Calculated properties

| compound | space group | system | theory | remark | result |
|---|---|---|---|---|---|
| NaSr<sub>3</sub>RuO<sub>6</sub> (sodium strontium ruthenium oxide) | R-3c | - | r²SCAN | - | principal EFG component V<sub>zz</sub> at the O site 6.27 ×10²¹ V/m²; O-site field-gradient asymmetry parameter 0.13; unsigned quadrupole coupling constant (QCC) of O 3.88 MHz; highest O NQR frequency 1.16 MHz |
| NiSb<sub>3</sub>(PO<sub>4</sub>)<sub>6</sub> | R3 | - | r2SCAN+U | - | number of 3p electrons per phosphorus atom in filled states 1.1; mean energy of the filled phosphorus 3p states measured from the valence band edge -5.31 eV; number of 2p electrons per oxygen atom in filled states 5.0; mean energy of the filled oxygen 2p states measured from the valence band edge -2.97 eV |
| BaPd<sub>2</sub>S<sub>4</sub> (barium palladium sulfide) | P2<sub>1</sub>/m | mobile holes (h⁺) | r2SCAN+SOC | The undoped crystal's own electrons and holes change the coefficient by 10 μV/K or more up to 10¹⁸ per cm³ at 900 K, and the second set's often at heavier doping and lower temperature too. Those values hang on the gap, and on giving electrons and holes the same relaxation time. r2SCAN usually makes a gap too narrow. HSE06 gives these bands a gap of 1.78 eV | (PF/τ)_max (300 K) 14 ×10¹⁰ W/(m K² s); (PF/τ)_max (600 K) 24 ×10¹⁰ W/(m K² s); (PF/τ)_max (900 K) 30 ×10¹⁰ W/(m K² s) |
| CaSn(AsO4)2 | C2/m | holes | r2SCAN+SOC | - | absolute Seebeck coefficient S(T = 900 K) at doping level N = 1e+18 cm⁻³ 791 uV/K; absolute Seebeck coefficient S(T = 900 K) at doping level N = 1e+19 cm⁻³ 593 uV/K; absolute Seebeck coefficient S(T = 900 K) at doping level N = 1e+20 cm⁻³ 394 uV/K; absolute Seebeck coefficient S(T = 900 K) at doping level N = 1e+21 cm⁻³ 196 uV/K |
| SrNiCuGe | R3m | - | r²SCAN | - | L* 74; a* (CIELAB colour) 10; b* coordinate in CIELAB colour space 10; C* value in CIELAB color space 14 |
| Suzuki-type Na<sub>6</sub>CdCl<sub>8</sub> | - | interstitial Cd | r2SCAN with HSE06 band edges | further charges may be stable | ZPL for capture of a valence-band hole (initial charge state +1) 3.43 eV; structural relaxation energy after a defect of charge +1 captures a hole 1.42 eV; ⟨ħω⟩ (h⁺ capture, initial q = +1) 24 meV; lower bound on the Huang–Rhys factor S for hole capture in charge state +1 59.0; classical activation energy for non-radiative capture of a hole by the defect with charge +1 0.71 eV; emission peak energy for radiative hole capture in charge state +1 2.01 eV |
| MgCdZnO3 | P-4m2 | - | vdW-DF-C09 | - | theoretical widest band gap in the vicinity of the Fermi level 0.785 eV; theoretical energy gap between occupied and unoccupied states 0.785 eV |
| Li10Zn4O9 | P42/nmc | - | r²SCAN | - | B<sub>0</sub> 106 GPa |